Within DFT (r2SCAN), monoclinic BaBiO3 [C2/m] is found to have an energy separation between the two highest valence bands of 1.44 eV. CaAgBi₂ [P4/nmm, No. 129] was studied in r2SCAN+rVV10, where its volume-specific absorption cross-section σ_abs/V of a small sphere in H₂O (400–700 nm) equals 23 μm²/μm³ and its volume-specific absorption cross-section σ_abs/V of a small sphere in H₂O (700–1350 nm) equals 4.0 μm²/μm³. Na₂DyYS₄ [P2/m, No. 10] was studied in DFT (r2SCAN) (remark: 4f levels left out), where its ΔE_hull equals 0.0 meV atom⁻¹ and its volumetric mass density equals 3.91 g/cm³. Within DFT (r2SCAN), TiTa₃ [P4/mmm, No. 123] is found to have a resistivity × MFP, worst axis of 6.31 ×10⁻¹⁶ Ω m².